First-principles data

Sr2PdF6 [Cmce], at 300 K | DFT (r2SCAN) | grain-interior phonon thermal conductivity parallel to a at 100 nm grain size: 2.2 W m-1 K-1 | single-grain lattice thermal conductivity κl (b axis, 100 nm grain): 2.5 W m-1 K-1 | intragrain lattice thermal conductivity along c for a grain size of 100 nm: 2.4 W m-1 K-1
Cu3Ag [Pmmm, no. 47] | DFT (r2SCAN) | electric field gradient Vzz at Ag: 2.15 ×10²¹ V/m² | ηQ(Ag): 0.12
Y5Ag2(1 1 -1) [C2/c, no. 15] | DFT (r2SCAN) | γ_surf: 1.15 J/m2
Ba2PdO3 [Immm, no. 71] | hybrid DFT (HSE06) | calculated E_gap: 1.71 eV
ZnAl2SiAs4 [I-42m], temperature: 300 | Boltzmann equation in PET-MAD, on a structure that the potential relaxed and DFT didn't | average phonon thermal conductivity at 300 K from Boltzmann transport with an ML potential: 32.54 W m-1 K-1 | maximum directional lattice thermal conductivity κ_lat at T = 300 K (BTE with MLIP force constants): 33.01 W m-1 K-1 | smallest principal value of the MLIP-based BTE lattice thermal conductivity tensor at 300 K: 31.62 W m-1 K-1 | ratio of largest to smallest principal lattice thermal conductivity at 300 K from the phonon Boltzmann equation with a machine-learnt potential: 1.04 | average lattice thermal conductivity without isotope scattering at 300 K from the Boltzmann transport equation with a machine-learned interatomic potential: 33.84 W m-1 K-1 | mean relative phonon linewidth at 300 K (BTE, machine-learning potential): 0.40 %
Ba4SbTe2I [P2/m, no. 10] | r2SCAN+rVV10 | E above hull: 23 meV atom⁻¹ | cohesive energy per atom: 4.14 eV per atom | mass per unit volume: 4.99 g/cc | formation energy per atom including spin-orbit coupling: -1.863 eV per atom
CaMg2Ti2O7 [Cmc21, no. 36], 600 K | DFT (r2SCAN) | 50% thermal conductivity accumulation frequency at 100 nm grain size: 92 cm-1 | 90% thermal conductivity accumulation frequency at 100 nm grain size: 323 cm-1
Sr2Au4SnSi3 [P-4m2, no. 115] | DFT (r2SCAN) | mean Bader atomic volume of strontium: 18.2 Å3 | mean Bader atomic volume of gold: 25.4 Å3 | mean Bader atomic volume of tin: 21.9 Å3 | mean Bader atomic volume of silicon: 17.4 Å3
CaMnB2O5 [P21/c, no. 14] | r2SCAN+U shifted to the HSE06 gap | long-wavelength refractive index: 1.72 | ε∞: 2.95 | real part of the complex refractive index at 589 nm: 1.74 | birefringence Δn at long wavelengths: 0.030 | birefringence Δn at 589 nm: 0.030 | Abbe no.: 55
K2LiSbO4 [I-4] | DFT (r2SCAN) | per-atom electron population of the occupied K(3p) states: 6.0 | K 3p-band center vs. VBM (occupied states): -11.40 eV | per-atom electron population of the occupied Sb(5s) states: 0.7 | Sb 5s-band center vs. VBM (occupied states): -6.10 eV | per-atom electron population of the occupied Sb(5p) states: 1.2 | Sb 5p-band center vs. VBM (occupied states): -2.75 eV
Ca2BeGe2O7 [P-421m, no. 113] | DFT (r2SCAN) | electron DOS mass mde: 0.47 mₑ | effective density of states for electrons at T = 300 K: 8e+18 per cm³ | energy difference between the first and second conduction bands: 1.96 eV | mh*: 4.3 mₑ | hole DOS mass mdh: 13 mₑ | valence-band effective DOS at 300 K: 1.2e+21 per cm³
KTlZrF6 [P-31c, no. 163] | r2SCAN+SOC | r²SCAN energy gap with spin-orbit interaction: 5.03 eV